Compound & Space group & Method & R2SCAN gap without the coupling [eV] \\
\hline
rhombohedral CaHfIn2O6 & No. 146 & DFT (r2SCAN) & 3.24 \\
orthorhombic FHLi & No. 69 & DFT (r2SCAN) & 7.98 \\
CsScMo2O8 & P-3m1 & DFT (r2SCAN) & 4.13 \\
CsBS2 & R-3c & DFT (r2SCAN) & 3.15 \\